| Formula | Space group | Functional | Result |
|---|---|---|---|
| orthorhombic ThOsBe | Imma, #74 | r2SCAN+rVV10 | conventional cell volume 205.8 Å³; number of atoms in the cell 12 |
| tetragonal Zr5Pt3 | P-4m2, #115 | EAM (force field) | conventional cell volume 165.0 Å³; number of formula units Z 1 |